Zinc at the gallium position (Zn_Ga) in MgScGaO₄ (Imma, #74) was studied in r2SCAN with HSE06 band edges (remark: further charges may be stable), where its (−/0) defect level above the top of the valence band equals 0.75 eV and its (−/0) defect level below the bottom of the conduction band equals 4.03 eV. Within r2SCAN with HSE06 band edges, the fluorine self-interstitial (Fᵢ) in sellaite (magnesium difluoride) is found to have a (0/+) defect level above the top of the valence band of 0.79 eV, a (0/+) defect level below the bottom of the conduction band of 8.69 eV, a (−/0) defect level above the top of the valence band of 3.19 eV and a (−/0) defect level below the bottom of the conduction band of 6.28 eV. Vanadium (V, which isn't a vacancy) on Si's site next to a vacancy of Si in 4H-SiC (P63mc) was studied in HSE06 hybrid DFT (remark: V_Si–v_Si(+1) can rearrange into a lower defect; V_Si–v_Si(0) can rearrange into a lower defect; V_Si–v_Si can rearrange into a lower defect), where its (0/+) defect level above the top of the valence band equals 0.11 eV and its (0/+) defect level below the bottom of the conduction band equals 3.03 eV. Within r2SCAN+rVV10 with HSE06 band edges, the arsenic self-interstitial (Asᵢ) in Ba₃Al₃As₅ (R3̄c, #167) is found to have a (3−/−) defect level above the top of the valence band of 1.82 eV and a (3−/−) defect level below the bottom of the conduction band of 0.13 eV. Silicon at the gallium position (Si_Ga) in K₂LiGaF₆ (Fm3̄m, #225) was studied in DD-RSH-CAM (remark: further charges may be stable), where its (0/+) defect level above the top of the valence band equals 11.80 eV, its (0/+) defect level below the bottom of the conduction band equals 1.65 eV, its (−/0) defect level above the top of the valence band equals 11.88 eV and its (−/0) defect level below the bottom of the conduction band equals 1.57 eV. Within HSE06 hybrid DFT, a mercury vacancy defect (Vac_Hg) in HgCd₃Te₄ (P4̄3m, #215) is found to have a (0/2+) defect level above the top of the valence band of 0.24 eV, a (0/2+) defect level below the bottom of the conduction band of 0.88 eV, a (2−/0) defect level above the top of the valence band of 0.34 eV and a (2−/0) defect level below the bottom of the conduction band of 0.78 eV. A pair made of hafnium at the gallium position and chlorine at the oxygen position (Hf_Ga–Cl_O) in β-gallium sesquioxide (C2/m, #12) was studied in HSE06 hybrid DFT (remark: the host may rearrange around Cl_O–Hf_Ga(0); at or just beyond a band edge in HSE06), where its (0/2+) defect level above the top of the valence band equals 4.45 eV and its (0/2+) defect level below the bottom of the conduction band equals -0.27 eV. Beryllium at the aluminum position (Be_Al) in AlICl₆ (P2₁, #4) was studied in HSE06 hybrid DFT (remark: further charges may be stable), where its (−/0) defect level above the top of the valence band equals 1.14 eV and its (−/0) defect level below the bottom of the conduction band equals 2.28 eV. Within DD-RSH-CAM, a calcium vacancy defect (Vac_Ca) in Ca₅(BO₃)₃F (Cm, #8) (4b site (0.11, 0.38, 0.29)) (remark: further charges may be stable) is found to have a (+/2+) defect level above the top of the valence band of 1.59 eV, a (+/2+) defect level below the bottom of the conduction band of 6.76 eV, a (2−/+) defect level above the top of the valence band of 2.84 eV and a (2−/+) defect level below the bottom of the conduction band of 5.52 eV. Boron at the silicon position (B_Si) in orthorhombic dicalcium silicide was studied in r2SCAN with HSE06 band edges, where its (−/0) defect level above the top of the valence band equals 0.41 eV and its (−/0) defect level below the bottom of the conduction band equals 0.30 eV. Molybdenum at the arsenic position (Mo_As) in NbO(AsO₄) (P4/n, #85) was studied in r2SCAN with HSE06 band edges (remark: further charges may be stable), where its (0/+) defect level above the top of the valence band equals 3.94 eV and its (0/+) defect level below the bottom of the conduction band equals 0.90 eV. Aluminum at the zinc position (Al_Zn) in CuZn₃InS₅ (P1, #1) (1a site at (0.0, 0.2, 0.4)) was studied in r2SCAN with HSE06 band edges, where its (0/+) defect level above the top of the valence band equals 2.14 eV and its (0/+) defect level below the bottom of the conduction band equals 0.03 eV. F on Se's site in In2Se3 (Imm2) (site 2a at 0 0 0.28) was studied in HSE06 hybrid DFT, where its (0/+) defect level above the top of the valence band equals 1.12 eV and its (0/+) defect level below the bottom of the conduction band equals 0.01 eV. Within r2SCAN with HSE06 band edges, interstitial hydrogen (Hᵢ) in K₂LiAlP₂ (Ibam, #72) is found to have a (−/+) defect level above the top of the valence band of 1.43 eV and a (−/+) defect level below the bottom of the conduction band of 1.21 eV. Within DD-RSH-CAM, O vacancy in Ba3Lu4O9 (R32) (remark: further charges may be stable; The perfect crystal gains by a distortion that a defect or a carrier set off in another calculation, so it is probably unstable at 0 K, and these numbers are for the undistorted form; From another starting structure this defect rearranged the whole cell, so a lower form exists, its energies are upper limits, and its levels may be wrong) is found to have a (+/2+) defect level above the top of the valence band of 3.80 eV, a (+/2+) defect level below the bottom of the conduction band of 2.18 eV, a (0/+) defect level above the top of the valence band of 4.82 eV and a (0/+) defect level below the bottom of the conduction band of 1.16 eV. Silicon at the aluminum position (Si_Al) in mullite-type Bi₂Al₄O₉ (Wyck. 4h, x/a = 0.15, y/b = 0.66, z/c = 0.5) was studied in r2SCAN with HSE06 band edges (remark: further charges may be stable), where its (0/+) defect level above the top of the valence band equals 3.48 eV and its (0/+) defect level below the bottom of the conduction band equals 0.62 eV. Within HSE06 hybrid DFT, the oxygen self-interstitial (Oᵢ) in CaY₂O₄ (Cmcm, #63) is found to have a (0/+) defect level above the top of the valence band of 0.62 eV, a (0/+) defect level below the bottom of the conduction band of 4.10 eV, a (2−/0) defect level above the top of the valence band of 2.88 eV and a (2−/0) defect level below the bottom of the conduction band of 1.84 eV. Within r2SCAN with HSE06 band edges, interstitial hydrogen (Hᵢ) in Ba₃Sc(CO₃)F₇ (Cmcm, #63) is found to have a (−/+) defect level above the top of the valence band of 4.29 eV and a (−/+) defect level below the bottom of the conduction band of 2.86 eV. Within HSE06 hybrid DFT, chlorine at the oxygen position (Cl_O) in MgGa₄O₇ (C2/c, #15) (Wyck. 8f, x/a = 0.1, y/b = 0.24, z/c = 0.61) is found to have a (−/+) defect level above the top of the valence band of 4.31 eV and a (−/+) defect level below the bottom of the conduction band of 0.19 eV. Within HSE06 hybrid DFT, H vacancy in Na2Ca3B5O8(SO4)2(OH)2Cl (C2/c) is found to have a (0/+) defect level above the top of the valence band of 2.38 eV, a (0/+) defect level below the bottom of the conduction band of 5.13 eV, a (−/0) defect level above the top of the valence band of 2.58 eV and a (−/0) defect level below the bottom of the conduction band of 4.93 eV. Within HSE06 hybrid DFT, magnesium at the gallium position (Mg_Ga) in ScGa₇N₈ (Cm, #8) (4b site (0.25, 0.25, 0.5)) (remark: further charges may be stable) is found to have a (−/0) defect level above the top of the valence band of 0.43 eV and a (−/0) defect level below the bottom of the conduction band of 2.95 eV. Within r2SCAN meta-GGA, interstitial lithium (Liᵢ) in glassy O₆₀La₂₀Al₂₀ (avg. over sites) (remark: the same calculation in HSE06 failed its lab check; a learned potential made the glass) is found to have a (0/+) defect level above the top of the valence band of 3.83 eV. A silicon vacancy defect (Vac_Si) in clinoenstatite (magnesium metasilicate) (Wyckoff position 4e at (0.46, 0.16, 0.25)) was studied in HSE06 hybrid DFT (remark: further charges may be stable), where its (+/2+) defect level above the top of the valence band equals 0.43 eV, its (+/2+) defect level below the bottom of the conduction band equals 6.31 eV, its (0/+) defect level above the top of the valence band equals 1.46 eV, its (0/+) defect level below the bottom of the conduction band equals 5.27 eV, its (4−/0) defect level above the top of the valence band equals 3.24 eV and its (4−/0) defect level below the bottom of the conduction band equals 3.49 eV. Within r2SCAN with HSE06 band edges, a copper vacancy defect (Vac_Cu) in CuGaSeS (I2₁2₁2₁, #24) is found to have a (−/0) defect level above the top of the valence band of 0.06 eV and a (−/0) defect level below the bottom of the conduction band of 1.68 eV. A selenium vacancy defect (Vac_Se) in Ba₂AsSe₃Br (Pnma, #62) (Wyckoff 8d, x = 0.21, y = 0.0, z = 0.42) was studied in HSE06 hybrid DFT (remark: further charges may be stable), where its (+/2+) defect level above the top of the valence band equals 0.76 eV, its (+/2+) defect level below the bottom of the conduction band equals 1.83 eV, its (0/+) defect level above the top of the valence band equals 1.01 eV and its (0/+) defect level below the bottom of the conduction band equals 1.59 eV. Within DD-RSH-CAM, chlorine at the oxygen position (Cl_O) in SrB₂O₄ (strontium metaborate) (Pbcn, #60) (Wyckoff 8d, x = 0.09, y = 0.24, z = 0.59) is found to have a (−/+) defect level above the top of the valence band of 6.53 eV and a (−/+) defect level below the bottom of the conduction band of 2.84 eV. Within HSE06 hybrid DFT, zirconium at the lutetium position (Zr_Lu) in orthorhombic lanthanum lutetium oxide is found to have a (0/+) defect level above the top of the valence band of 5.26 eV, a (0/+) defect level below the bottom of the conduction band of 1.10 eV, a (2−/0) defect level above the top of the valence band of 5.44 eV, a (2−/0) defect level below the bottom of the conduction band of 0.93 eV, a (3−/2−) defect level above the top of the valence band of 5.65 eV and a (3−/2−) defect level below the bottom of the conduction band of 0.71 eV. Beryllium at the boron position (Be_B) in Sr₂Ca(BO₃)₂ (R3̄m, #166) was studied in r2SCAN with HSE06 band edges (remark: further charges may be stable; The perfect crystal gains by a distortion that a defect or a carrier set off in another calculation, so it is probably unstable at 0 K, and these numbers are for the undistorted form), where its (−/0) defect level above the top of the valence band equals 1.30 eV and its (−/0) defect level below the bottom of the conduction band equals 3.92 eV. Within r2SCAN+rVV10 with HSE06 band edges, a selenium-on-lead antisite defect (Se_Pb) in clausthalite (lead monoselenide) (remark: further charges may be stable) is found to have a (2−/0) defect level above the top of the valence band of 0.12 eV and a (2−/0) defect level below the bottom of the conduction band of 0.61 eV. Within r2SCAN with HSE06 band edges, a nitrogen-on-aluminum antisite defect (N_Al) in CuAu-ordered GaAlN₂ is found to have a (+/2+) defect level above the top of the valence band of 1.06 eV, a (+/2+) defect level below the bottom of the conduction band of 3.11 eV, a (0/+) defect level above the top of the valence band of 2.29 eV, a (0/+) defect level below the bottom of the conduction band of 1.87 eV, a (−/0) defect level above the top of the valence band of 2.52 eV and a (−/0) defect level below the bottom of the conduction band of 1.65 eV. Within r2SCAN+rVV10 with HSE06 band edges, a selenium vacancy defect (Vac_Se) in ScPSe₃S (P1̄, #2) (crystallographic site 2i, (x, y, z) = (0.12, 0.54, 0.79)) (remark: further charges may be stable) is found to have a (+/2+) defect level above the top of the valence band of 0.16 eV, a (+/2+) defect level below the bottom of the conduction band of 1.84 eV, a (0/+) defect level above the top of the valence band of 0.55 eV and a (0/+) defect level below the bottom of the conduction band of 1.45 eV. Within HSE06 hybrid DFT, lithium at the cadmium position (Li_Cd) in Cd₂Si₂AsP₃ (C2, #5) is found to have a (−/0) defect level above the top of the valence band of 0.03 eV and a (−/0) defect level below the bottom of the conduction band of 1.88 eV.